| Crystal | Symmetry | Functional | Result |
|---|---|---|---|
| AgCo2F6 | P-1, no. 2 | r2SCAN+U | Ag a-axis RMS displacement at 298 K 0.094 angstrom; rms displacement of Ag along the b axis at 298 K 0.094 angstrom; Ag c-axis RMS displacement at 298 K 0.090 angstrom; Co a-axis RMS displacement at 298 K 0.116 angstrom; rms displacement of Co along the b axis at 298 K 0.091 angstrom; Co c-axis RMS displacement at 298 K 0.086 angstrom |
| CaPO3F·2H2O | P-1, no. 2 | r2SCAN+rVV10 | F a-axis RMS displacement at 298 K 0.152 angstrom; rms displacement of F along the b axis at 298 K 0.133 angstrom; F c-axis RMS displacement at 298 K 0.133 angstrom |
| AgCrSnSe4 | Imma | r2SCAN | Ag a-axis RMS displacement at 298 K 0.140 angstrom; rms displacement of Ag along the b axis at 298 K 0.117 angstrom; Ag c-axis RMS displacement at 298 K 0.129 angstrom; Cr a-axis RMS displacement at 298 K 0.089 angstrom; rms displacement of Cr along the b axis at 298 K 0.090 angstrom; Cr c-axis RMS displacement at 298 K 0.090 angstrom |
| Sr3Te2Se | Immm, no. 71 | r2SCAN+rVV10 | Sr a-axis RMS displacement at 298 K 0.104 angstrom; rms displacement of Sr along the b axis at 298 K 0.109 angstrom; Sr c-axis RMS displacement at 298 K 0.105 angstrom; Te a-axis RMS displacement at 298 K 0.102 angstrom; rms displacement of Te along the b axis at 298 K 0.099 angstrom; Te c-axis RMS displacement at 298 K 0.101 angstrom |
| Na2PdO3 | C2/m, no. 12 | r2SCAN | O a-axis RMS displacement at 298 K 0.074 angstrom; rms displacement of O along the b axis at 298 K 0.073 angstrom; O c-axis RMS displacement at 298 K 0.075 angstrom |
| BaPtH4 | Immm, no. 71 | r2SCAN | H a-axis RMS displacement at 298 K 0.222 angstrom; rms displacement of H along the b axis at 298 K 0.173 angstrom; H c-axis RMS displacement at 298 K 0.162 angstrom |
| MgTiSiO5 | Cc, no. 9 | r2SCAN | Si a-axis RMS displacement at 298 K 0.062 angstrom; rms displacement of Si along the b axis at 298 K 0.058 angstrom; Si c-axis RMS displacement at 298 K 0.068 angstrom; O a-axis RMS displacement at 298 K 0.083 angstrom; rms displacement of O along the b axis at 298 K 0.078 angstrom; O c-axis RMS displacement at 298 K 0.087 angstrom |
| La3FeAlS7 | P6_3, no. 173 | r2SCAN | S c-axis RMS displacement at 298 K 0.100 angstrom; r.m.s. amplitude of thermal vibration of S transverse to the c-axis at T = 298 K 0.097 angstrom |
| GdTaO4 | P2/c | r2SCAN | Gd a-axis RMS displacement at 298 K 0.063 angstrom; rms displacement of Gd along the b axis at 298 K 0.064 angstrom; Gd c-axis RMS displacement at 298 K 0.062 angstrom; Ta a-axis RMS displacement at 298 K 0.058 angstrom; rms displacement of Ta along the b axis at 298 K 0.059 angstrom; Ta c-axis RMS displacement at 298 K 0.052 angstrom |
| SrLa2ZrO6 | R3, no. 146 | r2SCAN | O c-axis RMS displacement at 298 K 0.102 angstrom; r.m.s. amplitude of thermal vibration of O transverse to the c-axis at T = 298 K 0.091 angstrom |
| AgPdRhO4 | Imma | r2SCAN | Rh a-axis RMS displacement at 298 K 0.063 angstrom; rms displacement of Rh along the b axis at 298 K 0.077 angstrom; Rh c-axis RMS displacement at 298 K 0.065 angstrom; O a-axis RMS displacement at 298 K 0.080 angstrom; rms displacement of O along the b axis at 298 K 0.089 angstrom; O c-axis RMS displacement at 298 K 0.080 angstrom |
| ordered MgTe0.25Se0.75 | R3m, no. 160 | r2SCAN+rVV10 | Mg c-axis RMS displacement at 298 K 0.129 angstrom; r.m.s. amplitude of thermal vibration of Mg transverse to the c-axis at T = 298 K 0.130 angstrom; Te c-axis RMS displacement at 298 K 0.126 angstrom; r.m.s. amplitude of thermal vibration of Te transverse to the c-axis at T = 298 K 0.129 angstrom; Se c-axis RMS displacement at 298 K 0.119 angstrom; r.m.s. amplitude of thermal vibration of Se transverse to the c-axis at T = 298 K 0.117 angstrom |
| AsSBr | P2_1/c, no. 14 | r2SCAN+rVV10 | As a-axis RMS displacement at 298 K 0.143 angstrom; rms displacement of As along the b axis at 298 K 0.145 angstrom; As c-axis RMS displacement at 298 K 0.125 angstrom; S a-axis RMS displacement at 298 K 0.138 angstrom; rms displacement of S along the b axis at 298 K 0.161 angstrom; S c-axis RMS displacement at 298 K 0.140 angstrom |
| Ba7Nb(BO3)6 | R-3 | r2SCAN | O c-axis RMS displacement at 298 K 0.104 angstrom; r.m.s. amplitude of thermal vibration of O transverse to the c-axis at T = 298 K 0.114 angstrom |
| Sc3GaO6 | Cmc2_1, no. 36 | r2SCAN | Sc a-axis RMS displacement at 298 K 0.064 angstrom; rms displacement of Sc along the b axis at 298 K 0.070 angstrom; Sc c-axis RMS displacement at 298 K 0.063 angstrom; Ga a-axis RMS displacement at 298 K 0.077 angstrom; rms displacement of Ga along the b axis at 298 K 0.067 angstrom; Ga c-axis RMS displacement at 298 K 0.055 angstrom |
| AgRuTeO6 | P-31c, no. 163 | r2SCAN | O c-axis RMS displacement at 298 K 0.104 angstrom; r.m.s. amplitude of thermal vibration of O transverse to the c-axis at T = 298 K 0.089 angstrom |
| CsTeF5 | Pnma | r2SCAN | F a-axis RMS displacement at 298 K 0.221 angstrom; rms displacement of F along the b axis at 298 K 0.204 angstrom; F c-axis RMS displacement at 298 K 0.207 angstrom |
| CsLa2CuTeS3 | Cmcm | r2SCAN+rVV10 | Cu a-axis RMS displacement at 298 K 0.206 angstrom; rms displacement of Cu along the b axis at 298 K 0.134 angstrom; Cu c-axis RMS displacement at 298 K 0.103 angstrom; Te a-axis RMS displacement at 298 K 0.091 angstrom; rms displacement of Te along the b axis at 298 K 0.099 angstrom; Te c-axis RMS displacement at 298 K 0.138 angstrom |
| Nd4Si2O7Se3 | I41/amd | r2SCAN | Se c-axis RMS displacement at 298 K 0.096 angstrom; r.m.s. amplitude of thermal vibration of Se transverse to the c-axis at T = 298 K 0.098 angstrom |
| Cu3MgFe2O8 | R-3m, no. 166 | r2SCAN+U | O c-axis RMS displacement at 298 K 0.076 angstrom; r.m.s. amplitude of thermal vibration of O transverse to the c-axis at T = 298 K 0.082 angstrom |
| Ag2PdRuF8 | P-1, no. 2 | r2SCAN | Ag a-axis RMS displacement at 298 K 0.168 angstrom; rms displacement of Ag along the b axis at 298 K 0.149 angstrom; Ag c-axis RMS displacement at 298 K 0.152 angstrom; Pd a-axis RMS displacement at 298 K 0.149 angstrom; rms displacement of Pd along the b axis at 298 K 0.145 angstrom; Pd c-axis RMS displacement at 298 K 0.103 angstrom |
| Tl2Nb3Br9 | C2/m, no. 12 | r2SCAN+rVV10 | Tl a-axis RMS displacement at 298 K 0.179 angstrom; rms displacement of Tl along the b axis at 298 K 0.191 angstrom; Tl c-axis RMS displacement at 298 K 0.192 angstrom; Nb a-axis RMS displacement at 298 K 0.115 angstrom; rms displacement of Nb along the b axis at 298 K 0.120 angstrom; Nb c-axis RMS displacement at 298 K 0.115 angstrom |
| ordered In1.75Ga0.25O3 | C2/c, no. 15 | r2SCAN | O a-axis RMS displacement at 298 K 0.073 angstrom; rms displacement of O along the b axis at 298 K 0.073 angstrom; O c-axis RMS displacement at 298 K 0.073 angstrom |
| ordered Ga0.75Al0.25P | I-42m, no. 121 | r2SCAN | Ga c-axis RMS displacement at 298 K 0.083 angstrom; r.m.s. amplitude of thermal vibration of Ga transverse to the c-axis at T = 298 K 0.083 angstrom; Al c-axis RMS displacement at 298 K 0.082 angstrom; r.m.s. amplitude of thermal vibration of Al transverse to the c-axis at T = 298 K 0.083 angstrom; P c-axis RMS displacement at 298 K 0.077 angstrom; r.m.s. amplitude of thermal vibration of P transverse to the c-axis at T = 298 K 0.078 angstrom |
| calcium tartrate (CaH4C4O6) | C222_1, no. 20 | r2SCAN | C a-axis RMS displacement at 298 K 0.102 angstrom; rms displacement of C along the b axis at 298 K 0.083 angstrom; C c-axis RMS displacement at 298 K 0.111 angstrom; O a-axis RMS displacement at 298 K 0.114 angstrom; rms displacement of O along the b axis at 298 K 0.092 angstrom; O c-axis RMS displacement at 298 K 0.154 angstrom |
| AgNiAuF6 | P-31c, no. 163 | r2SCAN+U | Ag c-axis RMS displacement at 298 K 0.109 angstrom; r.m.s. amplitude of thermal vibration of Ag transverse to the c-axis at T = 298 K 0.119 angstrom; Ni c-axis RMS displacement at 298 K 0.130 angstrom; r.m.s. amplitude of thermal vibration of Ni transverse to the c-axis at T = 298 K 0.103 angstrom; Au c-axis RMS displacement at 298 K 0.130 angstrom; r.m.s. amplitude of thermal vibration of Au transverse to the c-axis at T = 298 K 0.100 angstrom |
| Ba2Fe3O8 | P-1 | r2SCAN+U | O a-axis RMS displacement at 298 K 0.094 angstrom; rms displacement of O along the b axis at 298 K 0.098 angstrom; O c-axis RMS displacement at 298 K 0.099 angstrom |
| CsMgSb | P4/nmm | r2SCAN+rVV10 | Cs c-axis RMS displacement at 298 K 0.144 angstrom; r.m.s. amplitude of thermal vibration of Cs transverse to the c-axis at T = 298 K 0.145 angstrom; Mg c-axis RMS displacement at 298 K 0.131 angstrom; r.m.s. amplitude of thermal vibration of Mg transverse to the c-axis at T = 298 K 0.116 angstrom; Sb c-axis RMS displacement at 298 K 0.123 angstrom; r.m.s. amplitude of thermal vibration of Sb transverse to the c-axis at T = 298 K 0.107 angstrom |
| K2PtAs2 | Cmcm, no. 63 | r2SCAN+rVV10 | As a-axis RMS displacement at 298 K 0.132 angstrom; rms displacement of As along the b axis at 298 K 0.137 angstrom; As c-axis RMS displacement at 298 K 0.131 angstrom |
| high-temperature monoclinic bismuth phosphate | - | r2SCAN | O a-axis RMS displacement at 298 K 0.110 angstrom; rms displacement of O along the b axis at 298 K 0.113 angstrom; O c-axis RMS displacement at 298 K 0.102 angstrom |
| BaSnS2 | P2_1/c, no. 14 | r2SCAN+rVV10 | S a-axis RMS displacement at 298 K 0.118 angstrom; rms displacement of S along the b axis at 298 K 0.132 angstrom; S c-axis RMS displacement at 298 K 0.120 angstrom |
| CaSn2O5 | Cmcm, no. 63 | r2SCAN | O a-axis RMS displacement at 298 K 0.118 angstrom; rms displacement of O along the b axis at 298 K 0.078 angstrom; O c-axis RMS displacement at 298 K 0.076 angstrom |